Computed values

Task: estimate the r²SCAN result for Ag₂Al₅ (space group R3̄m).
Answer: resistivity at 300 K (a) 6.5 μΩ cm and resistivity at 300 K (c) 8.6 μΩ cm

Task: estimate the r²SCAN result for LuCoC₂ (space group Amm2).
Answer: resistivity at 300 K (a) 27 μΩ cm, resistivity at 300 K (b) 77 μΩ cm and resistivity at 300 K (c) 51 μΩ cm

Q: What does r²SCAN give for Pd₃Cu₂Ag (space group P4/mmm)?
A: The resistivity at 300 K (a) is 3.6 μΩ cm and the resistivity at 300 K (c) is 4.8 μΩ cm.

Task: estimate the r²SCAN result for CaAg₂ (space group Imma).
Answer: resistivity at 300 K (a) 5.8 μΩ cm, resistivity at 300 K (b) 11 μΩ cm and resistivity at 300 K (c) 8.2 μΩ cm

Q: What does r²SCAN give for Ni2B (space group I4/mcm)?
A: The resistivity at 300 K (a) is 9.7 μΩ cm and the resistivity at 300 K (c) is 6.2 μΩ cm.
In experiments on Ni2B (I4/mcm), the resistivity is 14 μΩ cm (298 K).

Task: estimate the r²SCAN result for CoNiSi4 (space group P4/mmm).
Answer: resistivity at 300 K (a) 6.1 μΩ cm and resistivity at 300 K (c) 6.9 μΩ cm

Task: estimate the r²SCAN result for BaNiSn₃ (space group I4mm).
Answer: resistivity at 300 K (a) 19 μΩ cm and resistivity at 300 K (c) 27 μΩ cm

Q: What does r²SCAN give for Y₂PdCuGa₄ (space group Amm2)?
A: The resistivity at 300 K (a) is 42 μΩ cm, the resistivity at 300 K (b) is 26 μΩ cm and the resistivity at 300 K (c) is 26 μΩ cm.